| Crystal | Space group | Theory | Result |
|---|---|---|---|
| BaSr2Te3 | P-3m1 | PET-OMat-S (machine-learned potential) | cell volume (6 atoms) 240.8 Å³; volume per atom 40.13 Å³ |
| Rb2FeO3 | C2/c | r2SCAN+U | volume of the unit cell (Z = 4) 406.3 Å³; volume per atom 16.93 Å³ |
| PbI2 | Pa-3 | DFT-PBE | volume of the conventional unit cell (Z = 4) 518.3 Å³ |
| Ag2S3 | Fdd2 | DFT-r2SCAN | unit cell volume 944.9 Å³; number of formula units Z 8; volume per atom 23.62 Å³ |
| InGaNAs | R3m | r2SCAN+D3(BJ) | unit-cell volume (hexagonal axes, Z = 6) 451.9 Å³ |
| Cs2LiAmI6 | Fm-3m | r2SCAN+rVV10 | volume of the conventional unit cell 1711 Å³; number of atoms in the cell 40 |
| RbLaPbF6 | P3 | DFT-PBEsol | cell volume V (9 atoms) 143.0 Å³ |
| Mn4Sc3N8 | R-3m | DFT-r2SCAN | volume of the unit cell (hexagonal axes, Z = 3) 446.4 Å³ |